DFT results

monoclinic KTl₂InBr₄ (space group No. 10) / DFT (PBEsol) / conventional cell volume: 280.0 Å³ / number of atoms in the cell: 8
monoclinic HfWO₄ (space group No. 7) / DFT (PBE) / conventional cell volume (Z = 2): 133.7 Å³